Computed values

| formula | space group | system | functional | result |
|---|---|---|---|---|
| KLiZnCl4 | P21/m | - | r2SCAN+rVV10 | heat of formation -1.86 eV per atom |
| hexagonal TiNiGa | P-6m2 | - | DFT-r2SCAN | μ_Ti 0.41 Bohr magnetons; μ_Ni 0.39 Bohr magnetons |
| Zn2HfO4 | Pbam | - | DFT-r2SCAN | lowest Γ-point phonon frequency excluding acoustic modes (imaginary reported as negative) 47.12 1/cm; lattice thermal conductivity at 300 K, averaged over x, y and z 8.794 W m⁻¹ K⁻¹; isotopically pure lattice thermal conductivity κ_pure at 300 K, averaged over x, y and z 8.896 W m⁻¹ K⁻¹ |
| monoclinic ordered TiSe0.5S1.5 | Pm | - | r2SCAN+rVV10 | optical absorption per unit volume of a small spherical particle in water between 400 and 700 nm 16 μm²/μm³; optical absorption per unit volume of a small spherical particle in water between 700 and 1350 nm 3.5 μm²/μm³ |
| BL LaOI | - | - | r2SCAN+rVV10 | work of separation W_sep 0.255 J/m^2; shear-mode force constant per unit area 18.4 GPa/nm; vertical gap between the layers' outermost atomic centres 3.052 Å |
| rhombohedral ordered CdS0.75Se0.125Te0.125 | R3m | uniaxially strained by +2% along [0001] | DFT-r2SCAN | unit-cell edge length a 4.210 Å; c 84.81 Å; mass per unit volume 4.968 g/cc; mean nearest-neighbor separation 2.585 Å; minimum first-shell distance around Se 2.636 Å; longest center-to-vertex distance in the Se coordination polyhedron 2.646 Å |
| rhombohedral Sc4Ni2Rh | R-3m | - | DFT-r2SCAN | dNN(Sc–Ni) 2.68 Å; dNN(Sc–Rh) 2.75 Å |
| Nb3NiC | Cmcm | - | DFT-r2SCAN | niobium 4d density of states at the Fermi energy per eV per niobium atom 0.82; nickel 3d density of states at the Fermi energy per eV per nickel atom 0.74; carbon 2p density of states at the Fermi energy per eV per carbon atom 0.064 |
| Pb2Ti3O8 | C2/m | electrons | r2SCAN + spin-orbit coupling | Seebeck coefficient at 300 K and a carrier concentration of 1e+18 cm⁻³ -553 μV K⁻¹; Seebeck coefficient at 300 K and a carrier concentration of 1e+19 cm⁻³ -356 μV K⁻¹; Seebeck coefficient at 300 K and a carrier concentration of 1e+20 cm⁻³ -174 μV K⁻¹; Seebeck coefficient at 300 K and a carrier concentration of 1e+21 cm⁻³ -71 μV K⁻¹ |
| orthorhombic Y2Rh2CuSi3 | Amm2 | (011)-oriented surface, Y termination above Rh, Si and Si | DFT-r2SCAN | vacuum work function 3.35 eV |
| orthorhombic ordered K0.5Li0.5PuO2 | Cmcm | - | r2SCAN+U | mean Bader charge on potassium atoms 0.83 e; mean Bader charge on lithium atoms 0.88 e; mean Bader charge on plutonium atoms 1.99 e; mean Bader charge on oxygen atoms -1.42 e |
| trigonal CaAg2Te2 | P-3m1 | - | DFT-HSE06 | computed direct gap Eg,dir 1.789 eV; hole conductivity effective mass (directional harmonic mean) 0.277 m₀ |
| orthorhombic Ba2OTe | Cmcm | - | r2SCAN+rVV10 | distance to the convex hull 92 meV per atom; crystal binding energy relative to isolated atoms 4.88 eV per atom; mass per unit volume 5.24 g/cc; spin-orbit-corrected formation energy per atom -2.425 eV per atom |
| orthorhombic RbCa2Cl5 | Immm | under 3 GPa pressure | SCAN+rVV10 | volume per atom 24.4 Å³ per atom |
| SrCo4O8 | C2/m | - | r2SCAN+U | electric field gradient (EFG) Vzz at strontium nuclei -12.2 ×10²¹ V/m²; strontium electric field gradient (EFG) asymmetry parameter 0.21; magnitude of the Sr quadrupole coupling constant 90.3 MHz; highest pure quadrupole resonance frequency of strontium 15.0 MHz |
| V3Si–BeTe(001) interface | - | - | DFT-r2SCAN | interfacial energy per unit area (γ_int) 1.36 J/m^2 |